Simulation summary

HfRbON [P4/nmm] was studied in r2SCAN+rVV10, where its energy above competing phases equals -46 meV/atom. Within MVS, Co3Ag2 [I4/mmm] is found to have a magnetic moment of 1.10 μB/atom. the BaWO4(001) (scheelite structure)/Mo(110) interface was studied in r2SCAN+rVV10 with HSE06 band edges, where its electron barrier equals 1.70 eV. The (0001) face of AlCo2 [P-3m1] was studied in r²SCAN, where its work function equals 4.17 eV. Within r2SCAN+rVV10, Ba2SnTe3 [C2/c] is found to have an energy above hull of 51 meV/atom, a cohesive energy of 4.02 eV/atom, a density of 5.35 g/cm³ and a formation energy with spin-orbit coupling of -1.444 eV/atom. PuCe2O4Se [P4/mmm] was studied in r2SCAN+U, where its formation energy equals -3.52 eV/atom. Bi2Ag3Cs3 [R-3m] was studied in r2SCAN+rVV10, where its energy above hull equals 15 meV/atom, its cohesive energy equals 2.45 eV/atom, its density equals 6.34 g/cm³ and its formation energy with spin-orbit coupling equals -0.320 eV/atom. Within r²SCAN, Ga3Au4Ba2Sb [P-4m2] is found to have a mean Bader charge (Ba) of 1.33 e, a mean Bader charge (Au) of -0.91 e, a mean Bader charge (Ga) of 0.34 e and a mean Bader charge (Sb) of -0.03 e. Al2Zn [P-3m1] was studied in r²SCAN, where its resistivity times mean free path along worst axis equals 6.35 ×10⁻¹⁶ Ω m². awaruite (Ni3Fe) (at T = 600 K) was studied in r²SCAN, where its cubic forces at classical thermal displacements percent of harmonic equals 21, its four phonon percent of heat carrying phonons scattering equals 25 and its tunnelling percent of conductivity equals 2. Mg2Ag3 [I4/mmm] was studied in r²SCAN, where its formation energy equals -0.17 eV/atom. Within HSE, an O vacancy (V(O)) in amorphous Al0.4O0.6 (site-to-site average) (remark: this method failed its lab check; a learned potential made the glass; often metastable) is found to have a transition level above valence band (0/-1) of 5.71 eV and a transition level below conduction band (0/-1) of -0.25 eV. Fm-3m Al(100) on P4/nmm AgLaOS(001), fit 4 was studied in r2SCAN+rVV10 (remark: this method failed a lab check: work of separation), where its work of separation equals 1.60 J/m². Within r²SCAN, ThNiSn [P63mc] is found to have a density of 9.69 g/cm³, an energy above competing phases of 35 meV/atom and a cohesive energy of 5.32 eV/atom. SnBe2SiP4 [I-4] was studied in r²SCAN, where its energy above hull equals 18 meV/atom, its cohesive energy equals 3.99 eV/atom, its density equals 3.29 g/cm³ and its formation energy with spin-orbit coupling equals -0.358 eV/atom. Within r²SCAN, Cu3Zr2Sc [Cmmm] is found to have a states at the Fermi level per eV per atom of its element (Sc 3d) of 0.90, a states at the Fermi level per eV per atom of its element (Zr 4d) of 1.04 and a states at the Fermi level per eV per atom of its element (Cu 3d) of 0.13.